r²SCAN+U+rVV10 gives the (20-21) surface plane of trigonal F<sub>6</sub>K<sub>2</sub>Ti (P-3m1) an E<sub>surf</sub> of 0.34 J m⁻².
r2SCAN meta-GGA predicts that the (110) surface plane of tetragonal FeGe<sub>3</sub>Pr (I4mm) (terminated by half a layer of Ge, with PrFeGe beneath) has an E<sub>surf</sub> of 1.09 J m⁻².
r2SCAN meta-GGA gives the (100) surface plane of cubic Mo<sub>3</sub>W (Fm-3m) (terminated by half a layer of Mo, with WMo beneath) an E<sub>surf</sub> of 3.75 J m⁻².
r2SCAN meta-GGA gives the (11-21) surface plane of Fe2P-type GePt<sub>2</sub> an E<sub>surf</sub> of 1.22 J m⁻².
r2SCAN meta-GGA gives the (11-23) surface of LuMg2Cr3S8 (R-3m) (remark: may be polar) an E<sub>surf</sub> of 0.83 J m⁻².
r2SCAN meta-GGA predicts that the (10-10) surface of AlB2-type MgB2 (P6/mmm) (ending in half a plane of Mg over B) has an E<sub>surf</sub> of 2.49 J m⁻².
r²SCAN+rVV10 gives the (111) surface plane of orthorhombic CFe<sub>2</sub> (Pnnm) an E<sub>surf</sub> of 2.38 J m⁻².
r2SCAN meta-GGA gives the (111) surface plane of B2 MnNi (terminated by half a layer of Ni, with Mn beneath) an E<sub>surf</sub> of 2.28 J m⁻².